Simulation summary

BiNbO4 [Pnna] by harmonic phonons in HSE06 (as a correction to r2SCAN's) → mean phonon frequency by HSE06 337 cm⁻¹, zero-point energy by HSE06 62.6 meV per atom, lowest phonon among the waves that double the cell (negative if imaginary) by HSE06 28 cm⁻¹, top of the phonon spectrum by HSE06 908 cm⁻¹, mean force constant of O by HSE06 204 N/m, mean frequency of O's phonons by HSE06 414 cm⁻¹
tetragonal Be2SnSiAs4 [No. 82] by harmonic phonons in HSE06 (as a correction to r2SCAN's) → mean phonon frequency by HSE06 274 cm⁻¹, zero-point energy by HSE06 50.9 meV per atom, lowest phonon among the waves that double the cell (negative if imaginary) by HSE06 69 cm⁻¹, top of the phonon spectrum by HSE06 568 cm⁻¹, root-mean-square displacement of Sn along one axis at 0 K by HSE06 0.0361 Å, mean force constant of Sn by HSE06 199 N/m
cation-ordered orthorhombic zinc titanium nitride by harmonic phonons in HSE06 (as a correction to r2SCAN's) → mean phonon frequency by HSE06 393.5 cm⁻¹, zero-point energy by HSE06 73.2 meV per atom, lowest phonon among the waves that double the cell (negative if imaginary) by HSE06 89 cm⁻¹, highest phonon by HSE06 833 cm⁻¹